Computed values

When cubic SnSi7 (P-43m) is calculated with DFT-PBEsol, the calculated density is 3.031 g/cc, the mean NN distance is 2.395 Å, the a-axis lattice constant is 5.569 Å, the mean separation ⟨d⟩ between tin and its 4 closest neighbors is 2.526 Å and the mean separation ⟨d⟩ between silicon and its 4 closest neighbors is 2.397 Å.